First-principles data

Formula, Theory, Remark, Theoretical Eg (insulator) [eV]
SiN₀.₈O₀.₈/Ge insulator-semiconductor interface, dielectric-dependent PBE0, a learned potential made the glass; this method failed its lab check, 6.428
amorphous Al0.5Zn0.5O0.91N0.23 on GaN, dielectric-dependent PBE0, a learned potential made the glass, 4.28
Si₀.₇La₀.₃O₁.₈₅/1L WS₂ insulator-semiconductor interface, dielectric-dependent PBE0, a learned potential made the glass; this method failed its lab check, 7.901
amorphous Ta2O5 on 4H-SiC, dielectric-dependent PBE0, a learned potential made the glass, 5.68
Ta₀.₆Zn₀.₄O₁.₆₃N₀.₁₈/Ge insulator-semiconductor interface, dielectric-dependent PBE0, a learned potential made the glass; this method failed its lab check, 5.024
Ta₀.₉Ge₀.₁O₂.₄₅/GaN insulator-semiconductor interface, dielectric-dependent PBE0, a learned potential made the glass, 5.770
Y₀.₆Al₀.₄O₁.₅/4H-SiC insulator-semiconductor interface, dielectric-dependent PBE0, a learned potential made the glass, 6.205
GaNbO₄/4H-SiC insulator-semiconductor interface, dielectric-dependent PBE0, a learned potential made the glass, 5.632
Sc₀.₈Al₀.₂O₁.₂₉N₀.₁₄/GaN insulator-semiconductor interface, dielectric-dependent PBE0, a learned potential made the glass, 5.190
Zn₀.₆Ti₀.₄O₁.₄/Si insulator-semiconductor interface, dielectric-dependent PBE0, a learned potential made the glass; this method failed its lab check, 4.802
SiN₀.₁₉O₁.₇₁/SiGe₃ insulator-semiconductor interface, dielectric-dependent PBE0, a learned potential made the glass; this method failed its lab check, 8.546
Sr₀.₆Y₀.₄O₁.₂/GaN insulator-semiconductor interface, dielectric-dependent PBE0, a learned potential made the glass, 4.92
amorphous HfO2 on 4H-SiC, dielectric-dependent PBE0, a learned potential made the glass, 6.24